compound; symmetry; theory; calculated energy band gap [eV]
strontium gadolinium fluoride (SrGdF5); P4/mmm, No. 123; HSE06; 8.2